Compound & Functional & Theoretical E$_{g}$(bottom layer) [eV] & Theoretical E$_{g}$(top layer) [eV] \\
\hline
MoSTe on HfNBr & HSE06 with r²SCAN's spin-orbit shift & 2.97 & 1.49 \\
InOCl on WSe2 & HSE06 with r²SCAN's spin-orbit shift & 1.72 & 4.25 \\
SnO/In2Se3-tet bilayer & HSE06 with r²SCAN's spin-orbit shift & 1.50 & 3.96 \\
HfNCl/ZrNI bilayer & HSE06 with r²SCAN's spin-orbit shift & 1.168 & 3.373 \\
PbFI on WS2 & HSE06 with r²SCAN's spin-orbit shift & 2.044 & 2.774 \\
CdBr$_{2}$/SbI$_{3}$ bilayer & HSE06 with r²SCAN's spin-orbit shift & 2.42 & 4.38 \\
MoSi$_{2}$N$_{4}$/MoTe$_{2}$ bilayer & HSE06 with r²SCAN's spin-orbit shift & 1.367 & 2.396 \\
ScOBr on MoO3 & HSE06 with r²SCAN's spin-orbit shift & 3.04 & 4.83 \\
YOI on TiNBr & HSE06 with r²SCAN's spin-orbit shift & 1.60 & 4.44 \\
SnSe/WSi$_{2}$N$_{4}$ bilayer & HSE06 with r²SCAN's spin-orbit shift & 2.73 & 1.51 \\
Cu2WS4 on MoS2 & HSE06 with r²SCAN's spin-orbit shift & 2.07 & 2.48 \\
SnSe$_{2}$/HfSe$_{3}$ bilayer & HSE06 with r²SCAN's spin-orbit shift & 1.05 & 1.45 \\
SnS2 on PtS2 & HSE06 with r²SCAN's spin-orbit shift & 2.621 & 2.457 \\
W$_{0.5}$Mo$_{0.5}$Se$_{2}$/SnS bilayer & HSE06 with r²SCAN's spin-orbit shift & 2.13 & 1.76 \\